DFT results

PET-OMat-S (machine-learned potential) predicts that CoIrRuTa [Pmmm] has a unit cell volume of 56.15 Å³ and a number of formula units Z of 1.
r2SCAN meta-GGA predicts that C2HfN2NbSc2 [Cmmm] has a cell volume of 185.1 Å³, a number of formula units Z of 2 and a volume per atom of 11.57 Å³.
DFT (PBEsol) predicts that Cd3Se2Sn2Te3 [R3m] has a unit-cell volume (hexagonal axes) of 796.4 Å³ and a number of atoms in the cell of 30.
r2SCAN+rVV10 gives C14H12Br4 [P-1] a volume of the conventional unit cell (Z = 1) of 360.3 Å³.
r2SCAN+U gives CrGaO6V2 [R3] a volume of the unit cell (hexagonal axes) of 299.1 Å³ and a number of formula units Z of 3.
DFT (PBEsol) predicts that Ag4CaSb2 [R-3m] has a cell volume V (hexagonal axes, Z = 3) of 447.7 Å³.
PET-MAD-S 1.6 (machine-learned potential) gives zincblende GeSn a volume of the conventional unit cell (8 atoms) of 232.6 Å³.
GAM gives AuNiRu4 [P4/mmm] a volume of the unit cell (Z = 1) of 84.56 Å³.
rVV10 gives C10H8Cl2AgI2N2 [P-1] a unit cell volume (25 atoms) of 342.4 Å³ and a volume per atom of 13.70 Å³.
r2SCAN meta-GGA gives BaO8Rb2Te2 [R-3m] a cell volume (hexagonal axes) of 729.3 Å³, a number of formula units Z of 3 and a volume per atom of 18.70 Å³.
revTPSS gives L12 Rh3Zr a unit cell volume (4 atoms) of 59.84 Å³.
r2SCAN+rVV10 gives PbGeBr4 [C2/m] a conventional cell volume of 385.9 Å³, a number of atoms in the cell of 12 and a volume per atom of 32.16 Å³.